Fe9Si3O16 (R3m) by r²SCAN -> ρ 5.03 g cm⁻³, formation energy with respect to competing phases 62 meV atom⁻¹, cohesive energy E_c 5.56 eV atom⁻¹
a-AgGeTe (atomic ratio Ag:Ge:Te = 21:44:35) by r2SCAN+rVV10 (remark: a learned potential made the glass) -> mass density 6.25 g cm⁻³
Sr₂Pd₄CuSb₃ (P4̄m2) by r²SCAN -> ρ 7.73 g cm⁻³
a-NiSiN (atomic ratio Ni:Si:N = 51:21:28) by r²SCAN (remark: a learned potential made the glass; the alloy has partly unmixed) -> mass density 6.18 g cm⁻³
AgHg₃Cd₈Se₁₂ (P1) by r2SCAN+rVV10 -> ρ 6.25 g cm⁻³, formation energy with respect to competing phases 41 meV atom⁻¹, cohesive energy E_c 2.53 eV atom⁻¹, DOS at the Fermi level 0.32 per eV per atom
Ni10Cu8O (P-3m1) by r²SCAN -> ρ 8.86 g cm⁻³, formation energy with respect to competing phases 104 meV atom⁻¹, cohesive energy E_c 4.26 eV atom⁻¹, DOS at the Fermi level 0.83 per eV per atom
a-Zr₁₉.₃Ti₁₀.₂Ta₃.₃O₆₇.₂ by r2SCAN+rVV10 (remark: a learned potential made the glass) -> mass density 5.328 g cm⁻³, Young's modulus 122.195 GPa, ⟨CN_cation⟩ 6.181, average bond length 2.062 Å, formation energy -3.476 eV atom⁻¹
BeCdSi2P4 (I-4) by r²SCAN -> ρ 3.311 g cm⁻³, mean nearest-neighbor separation 2.270 Å, cell length a 5.375 Å, c 10.47 Å, ⟨d⟩ from the Cd site to its 4 NNs 2.499 Å